First-principles data

Within the study of adsorption in HSE06+D4 (starting from r2SCAN's structures), the (100) face of ZnMgSi2As4 (#82) is found to have an adsorption energy ΔE_O calculated with HSE06+D4 of -2.09 eV, an adsorption energy ΔE_S calculated with HSE06+D4 of -2.22 eV and an oxygen adsorption energy minus sulfur adsorption energy using HSE06 with the D4 dispersion correction of 0.135 eV.
The (100) face of AlCa3N3 (#14) was studied in the study of adsorption in HSE06+D4 (starting from r2SCAN+rVV10's structures), where its adsorption energy ΔE_O calculated with HSE06+D4 equals 0.25 eV, its adsorption energy ΔE_S calculated with HSE06+D4 equals -2.34 eV and its oxygen adsorption energy minus sulfur adsorption energy using HSE06 with the D4 dispersion correction equals 2.59 eV.
The (100) face of AuRhNb6 (#200) was studied in the study of adsorption in HSE06+D4 (starting from r2SCAN's structures), where its adsorption energy ΔE_O calculated with HSE06+D4 equals -2.28 eV.
The (010) surface of NbGaSi (Cmcm) (slab: large) was studied in the study of adsorption in HSE06+D4 (starting from r2SCAN's structures), where its adsorption energy ΔE_O calculated with HSE06+D4 equals -0.235 eV.